First-principles data

## IrLa3Sb (Pnma)
r2SCAN+rVV10 results
convex hull distance ΔE_hull: 32 meV/atom
cohesive energy Ec: 5.61 eV atom⁻¹
density of states at the Fermi level: 0.54 per eV per atom
bare electronic specific heat coefficient γ: 6.40 mJ/(mol K²)
mass density: 7.83 g/cm^3
SOC-corrected formation energy: -0.987 eV atom⁻¹

## Br2RhTh2 (R-3m)
r2SCAN+rVV10 results
convex hull distance ΔE_hull: 0.0 meV/atom
cohesive energy Ec: 5.70 eV atom⁻¹
density of states at the Fermi level: 0.56 per eV per atom
bare electronic specific heat coefficient γ: 6.65 mJ/(mol K²)
mass density: 8.01 g/cm^3
SOC-corrected formation energy: -1.405 eV atom⁻¹

## KNa2O5Os (Immm)
DFT (r2SCAN) results
convex hull distance ΔE_hull: 45 meV/atom
cohesive energy Ec: 4.34 eV atom⁻¹
density of states at the Fermi level: 0.17 per eV per atom
bare electronic specific heat coefficient γ: 3.69 mJ/(mol K²)
mass density: 4.86 g/cm^3
SOC-corrected formation energy: -1.534 eV atom⁻¹

## Co3Fe2Ge (P-3m1)
DFT (r2SCAN) results
convex hull distance ΔE_hull: 2 meV/atom
cohesive energy Ec: 4.77 eV atom⁻¹
density of states at the Fermi level: 0.21 per eV per atom
bare electronic specific heat coefficient γ: 2.88 mJ/(mol K²)
mass density: 8.64 g/cm^3

## Pd7SbTe2 (I4/mmm)
DFT (r2SCAN) results
convex hull distance ΔE_hull: 75 meV/atom
cohesive energy Ec: 3.88 eV atom⁻¹
density of states at the Fermi level: 0.50 per eV per atom
bare electronic specific heat coefficient γ: 11.8 mJ/(mol K²)
mass density: 10.05 g/cm^3
SOC-corrected formation energy: -0.290 eV atom⁻¹

## Sc3S2 (R-3c)
DFT (r2SCAN) results
convex hull distance ΔE_hull: 97 meV/atom
cohesive energy Ec: 5.20 eV atom⁻¹
density of states at the Fermi level: 0.73 per eV per atom
bare electronic specific heat coefficient γ: 8.65 mJ/(mol K²)
mass density: 3.32 g/cm^3

## Co3ScZn9 (C2/m)
DFT (r2SCAN) results
convex hull distance ΔE_hull: 13 meV/atom
cohesive energy Ec: 2.56 eV atom⁻¹
density of states at the Fermi level: 0.45 per eV per atom
bare electronic specific heat coefficient γ: 13.7 mJ/(mol K²)
mass density: 7.49 g/cm^3

## BaRuIrGe2 (I-4m2)
DFT (r2SCAN) results
convex hull distance ΔE_hull: 0.0 meV/atom
cohesive energy Ec: 5.27 eV atom⁻¹
density of states at the Fermi level: 0.37 per eV per atom
bare electronic specific heat coefficient γ: 4.35 mJ/(mol K²)
mass density: 9.09 g/cm^3
SOC-corrected formation energy: -0.616 eV atom⁻¹

## Ti3PdZn4 (P4/mmm)
DFT (r2SCAN) results
convex hull distance ΔE_hull: 71 meV/atom
cohesive energy Ec: 3.31 eV atom⁻¹
density of states at the Fermi level: 0.39 per eV per atom
bare electronic specific heat coefficient γ: 7.44 mJ/(mol K²)
mass density: 7.06 g/cm^3

## Pd2Te3V (P2_1/m)
r2SCAN+rVV10 results
convex hull distance ΔE_hull: 115 meV/atom
cohesive energy Ec: 3.91 eV atom⁻¹
density of states at the Fermi level: 0.53 per eV per atom
bare electronic specific heat coefficient γ: 7.44 mJ/(mol K²)
mass density: 7.55 g/cm^3
SOC-corrected formation energy: -0.347 eV atom⁻¹

## AgAl4Ba2Zn3 (P-4m2)
DFT (r2SCAN) results
convex hull distance ΔE_hull: 52 meV/atom
cohesive energy Ec: 2.81 eV atom⁻¹
density of states at the Fermi level: 0.48 per eV per atom
bare electronic specific heat coefficient γ: 11.3 mJ/(mol K²)
mass density: 5.00 g/cm^3

## Br8CsRb2Tc (P2/m)
r2SCAN+rVV10 results
convex hull distance ΔE_hull: 53 meV/atom
cohesive energy Ec: 3.04 eV atom⁻¹
density of states at the Fermi level: 0.001 per eV per atom
bare electronic specific heat coefficient γ: 0.05 mJ/(mol K²)
mass density: 4.32 g/cm^3

## La8NiRh5 (I-4)
DFT (r2SCAN) results
convex hull distance ΔE_hull: 1 meV/atom
cohesive energy Ec: 5.18 eV atom⁻¹
density of states at the Fermi level: 0.62 per eV per atom
bare electronic specific heat coefficient γ: 20.3 mJ/(mol K²)
mass density: 7.73 g/cm^3

## Au3Pd3Sc (R-3)
DFT (r2SCAN) results
convex hull distance ΔE_hull: 60 meV/atom
cohesive energy Ec: 4.30 eV atom⁻¹
density of states at the Fermi level: 0.46 per eV per atom
bare electronic specific heat coefficient γ: 7.56 mJ/(mol K²)
mass density: 13.65 g/cm^3
SOC-corrected formation energy: -0.502 eV atom⁻¹

## AgAu2V (P4/mmm)
DFT (r2SCAN) results
convex hull distance ΔE_hull: 1 meV/atom
cohesive energy Ec: 3.72 eV atom⁻¹
density of states at the Fermi level: 0.41 per eV per atom
bare electronic specific heat coefficient γ: 3.88 mJ/(mol K²)
mass density: 13.71 g/cm^3
SOC-corrected formation energy: -0.142 eV atom⁻¹

## Ge7Sr5 (P-62m)
DFT (r2SCAN) results
convex hull distance ΔE_hull: 46 meV/atom
cohesive energy Ec: 3.61 eV atom⁻¹
density of states at the Fermi level: 0.33 per eV per atom
bare electronic specific heat coefficient γ: 9.4 mJ/(mol K²)
mass density: 4.78 g/cm^3

## PtTaZn (P-62m)
DFT (r2SCAN) results
convex hull distance ΔE_hull: 14 meV/atom
cohesive energy Ec: 5.55 eV atom⁻¹
density of states at the Fermi level: 0.45 per eV per atom
bare electronic specific heat coefficient γ: 3.15 mJ/(mol K²)
mass density: 15.86 g/cm^3
SOC-corrected formation energy: -0.516 eV atom⁻¹

## I5La4S (C2/m)
r2SCAN+rVV10 results
convex hull distance ΔE_hull: 0.0 meV/atom
cohesive energy Ec: 4.50 eV atom⁻¹
density of states at the Fermi level: 0.29 per eV per atom
bare electronic specific heat coefficient γ: 6.9 mJ/(mol K²)
mass density: 5.63 g/cm^3
SOC-corrected formation energy: -1.760 eV atom⁻¹

## La2Pt4Sr3Zn2 (P-3m1)
r2SCAN+rVV10 results
convex hull distance ΔE_hull: 103 meV/atom
cohesive energy Ec: 4.60 eV atom⁻¹
density of states at the Fermi level: 0.46 per eV per atom
bare electronic specific heat coefficient γ: 11.9 mJ/(mol K²)
mass density: 8.13 g/cm^3
SOC-corrected formation energy: -0.731 eV atom⁻¹

## CIr2Sr3 (C2/c)
DFT (r2SCAN) results
convex hull distance ΔE_hull: 26 meV/atom
cohesive energy Ec: 4.81 eV atom⁻¹
density of states at the Fermi level: 0.49 per eV per atom
bare electronic specific heat coefficient γ: 6.90 mJ/(mol K²)
mass density: 7.44 g/cm^3
SOC-corrected formation energy: -0.267 eV atom⁻¹

## As2K3Pd2Rb (Pm)
r2SCAN+rVV10 results
convex hull distance ΔE_hull: 2 meV/atom
cohesive energy Ec: 2.80 eV atom⁻¹
density of states at the Fermi level: 0.33 per eV per atom
bare electronic specific heat coefficient γ: 6.16 mJ/(mol K²)
mass density: 4.21 g/cm^3

## Bi3Mg4 (I-43d)
r2SCAN+rVV10 results
convex hull distance ΔE_hull: 79 meV/atom
cohesive energy Ec: 2.35 eV atom⁻¹
density of states at the Fermi level: 0.63 per eV per atom
bare electronic specific heat coefficient γ: 10.43 mJ/(mol K²)
mass density: 6.71 g/cm^3
SOC-corrected formation energy: -0.226 eV atom⁻¹

## Co3Sb4U3 (I-43d)
DFT (r2SCAN) results
convex hull distance ΔE_hull: 0.0 meV/atom
cohesive energy Ec: 4.55 eV atom⁻¹
density of states at the Fermi level: 0.37 per eV per atom
bare electronic specific heat coefficient γ: 8.7 mJ/(mol K²)
mass density: 11.09 g/cm^3
SOC-corrected formation energy: -0.499 eV atom⁻¹

## AsBa2Pt4Sb3 (P-4m2)
DFT (r2SCAN) results
convex hull distance ΔE_hull: 23 meV/atom
cohesive energy Ec: 4.61 eV atom⁻¹
density of states at the Fermi level: 0.55 per eV per atom
bare electronic specific heat coefficient γ: 13.1 mJ/(mol K²)
mass density: 10.53 g/cm^3
SOC-corrected formation energy: -0.850 eV atom⁻¹